Compound  Space group  Theory  Result
Pt2Ga3  -  r²SCAN  volume change relative to the constituent elements -7.18 %; formation enthalpy -310.0 kJ/mol; formation energy relative to competing phases 2.75 kJ/mol; modulus of elasticity 128 GPa; B0 152 GPa; shear modulus G 47 GPa
SrSc2O4 (strontium scandate)  Fd-3m  r²SCAN  vibrational contribution to the entropy at 50 K 7.0 J/(mol K); vibrational contribution to the entropy at 100 K 29.4 J/(mol K); vibrational contribution to the entropy at 200 K 86.8 J/(mol K); vibrational contribution to the entropy at 298 K 137.2 J/(mol K); vibrational contribution to the entropy at 600 K 244.3 J/(mol K); vibrational contribution to the entropy at 1000 K 330.4 J/(mol K)
MgIr2Zn3  Cmmm  r²SCAN  E_hull 85 meV/atom; cohesive energy Ec 3.65 eV atom⁻¹; D(EF) 0.24 per eV per atom; bare Sommerfeld coefficient 3.36 mJ/(mol K²); D_calc 11.71 g/cm^3; E_form (SOC) -0.241 eV atom⁻¹
Sr3Mn2O5Cl2  I4/mmm  r2SCAN+U  E_hull 1 meV/atom; D(EF) 0.18 per eV per atom; bare Sommerfeld coefficient 5.2 mJ/(mol K²); D_calc 4.67 g/cm^3